DFT results

With ensemble Monte Carlo (on r²SCAN's valleys corrected by HSE06), we obtain for MgMoN₂ (space group P6₃/mmc) (remark: with couplings borrowed from higher states, still rising where the simulation ends) a peak electron drift velocity of 1.44 10⁷ cm/s. Calculations on CuCd₂AlTe₄ (space group I-42m) (bands: hse06, direction: fastest, kelvin: 300, field: 100, length: 50) with ensemble Monte Carlo (on r²SCAN's valleys corrected by HSE06) yield a peak electron drift velocity of 1.44 10⁷ cm/s, a field required for 90% of maximum electron velocity of 10 kV/cm, a field strength at which the electron drift velocity v_d peaks of 14 kV/cm, a (v_peak − v_d(2E_peak))/v_peak for electrons of 29 %, an electron drift velocity under an applied field of 100 kV/cm of 0.60 10⁷ cm/s and an electron ⟨E⟩ at 100 kV/cm of 0.750 eV.